{"formula": "Ho3NSe3", "sg": "C2/c", "xc": "DFT-r2SCAN", "holmium 5d occupation number per atom": 1.6, "DOS-weighted average of E − E_VBM over occupied Ho 5d states [eV]": -2.28, "nitrogen 2p occupation number per atom": 4.1, "DOS-weighted average of E − E_VBM over occupied N 2p states [eV]": -1.82, "selenium 4p occupation number per atom": 4.7, "DOS-weighted average of E − E_VBM over occupied Se 4p states [eV]": -2.05}
{"formula": "ScNiP (100)", "sg": "Pnma", "case": "12.5 Å film", "xc": "PET-OMat-S (machine-learned potential)", "E_surf [J m-2]": 1.9}
{"formula": "Ca2Ni2Sn3", "sg": "C2/m", "xc": "DFT-r2SCAN", "average volume of calcium atoms by Bader partitioning [Å³]": 14.8, "average volume of nickel atoms by Bader partitioning [Å³]": 19.1, "average volume of tin atoms by Bader partitioning [Å³]": 27.5}
{"formula": "amorphous silicon yttrium aluminum oxynitride (Si0.49Y0.3Al0.21O1.023N0.481)", "xc": "r2SCAN+rVV10", "remark": "a learned potential made the glass", "average Born effective charge of Al [e]": 2.73, "average Born effective charge of N [e]": -2.37, "average Born effective charge of O [e]": -2.04, "average Born effective charge of Si [e]": 3.16, "average Born effective charge of Y [e]": 3.67}
{"formula": "Mg14CoFeO16", "sg": "P4/mmm", "xc": "r2SCAN+U", "phonon free energy Fph(50 K) [meV/atom]": 72, "phonon free energy Fph(100 K) [meV/atom]": 71, "phonon free energy Fph(200 K) [meV/atom]": 67, "phonon free energy Fph(298 K) [meV/atom]": 55, "phonon free energy Fph(600 K) [meV/atom]": -15, "phonon free energy Fph(1000 K) [meV/atom]": -164}
{"formula": "Dy3Ga5O12", "sg": "Ia-3d", "xc": "DFT-r2SCAN", "dysprosium 5d occupation number per atom": 1.1, "DOS-weighted average of E − E_VBM over occupied Dy 5d states [eV]": -2.36, "gallium 4s occupation number per atom": 0.5, "DOS-weighted average of E − E_VBM over occupied Ga 4s states [eV]": -5.10, "gallium 4p occupation number per atom": 0.8, "DOS-weighted average of E − E_VBM over occupied Ga 4p states [eV]": -2.98}
{"formula": "La4MnSi3O13", "sg": "P63", "xc": "r2SCAN+U", "mean atomic volume [Å3/atom]": 13}
{"formula": "Sr6SnSiO2", "sg": "P4/mmm", "case": "1 + 1 superlattice", "xc": "PBEsol0", "remark": "doubtful: differences from other cells or methods may come from unequal k-meshes, smearings or other settings", "calculated energy band gap [eV]": 0.7}
{"formula": "Sc2W2BC2", "sg": "P1", "case": "+1.6% biaxial strain in the (001) plane, other dimensions held", "xc": "DFT-r2SCAN", "average DOS within approximately ±0.4 eV of the Fermi level [states/eV per atom]": 0.414, "half-trace of the in-plane stress tensor (compression negative) [GPa]": 6.789}
{"formula": "CdZnTe2", "sg": "Cm", "xc": "r2SCAN+rVV10 and r2SCAN", "frequency of the strongest IR mode [cm⁻¹]": 151, "band strength A of the most intense IR absorption [km/mol]": 93.8, "sum of infrared (IR) band intensities [km/mol]": 523, "max. polar LO freq. [cm⁻¹]": 196}
{"formula": "CaCo2Si3", "sg": "Cmcm", "xc": "DFT-r2SCAN", "unscreened Drude plasma frequency ħω_p [eV]": 3.37, "unscreened plasma energy (minimum over polarisation directions) [eV]": 3.13, "lowest plasmon frequency [eV]": 17.96, "absorptance averaged over the solar spectrum in the opaque limit [%]": 48, "daylight transmittance of a 10 nm film [%]": 30, "bandwidth of hyperbolic dispersion [eV]": 0.00}
{"formula": "BaSrYTaO6", "sg": "P42/n", "xc": "a fit to the RPA's screening (on r2SCAN's bands)", "inverse screening length μ [Å⁻¹]": 1.39}
{"formula": "BiInO2", "sg": "P63/mmc", "xc": "r2SCAN + spin-orbit coupling", "remark": "The undoped crystal's own electrons and holes change the coefficient by 10 μV/K or more up to 10²¹ per cm³ at 300 K, up to 10²¹ at 600 K and up to 10²¹ at 900 K, and the second set's often at heavier doping and lower temperature too. Those values, of which some even have their sign reversed, hang on the overlap, and on giving electrons and holes the same relaxation time. r2SCAN can close a real gap", "intrinsic a-axis conductivity per unit relaxation time (σa/τ) at T = 300 K [×10¹⁸ per Ω m s]": 900, "intrinsic a-axis conductivity per unit relaxation time (σa/τ) at T = 600 K [×10¹⁸ per Ω m s]": 900, "intrinsic a-axis conductivity per unit relaxation time (σa/τ) at T = 900 K [×10¹⁸ per Ω m s]": 890, "σcc/τ at zero doping and T = 300 K [×10¹⁸ per Ω m s]": 140, "σcc/τ at zero doping and T = 600 K [×10¹⁸ per Ω m s]": 140, "σcc/τ at zero doping and T = 900 K [×10¹⁸ per Ω m s]": 140}
{"formula": "Sc2HfZr3Zn6", "sg": "I4mm", "case": "+2% biaxial strain in the (001) plane", "xc": "DFT-r2SCAN", "calculated energy band gap [eV]": 0.0}
{"formula": "Ca6SnO8", "sg": "Fm-3m", "case": "at 4.5 GPa", "xc": "TPSSh", "calculated Eg (direct) [eV]": 4.611}
{"formula": "LiAgPdF5", "sg": "C2/c", "xc": "DFT-r2SCAN", "mh* along [101] [m₀]": 0.92, "hole effective mass along the b axis [m₀]": 40}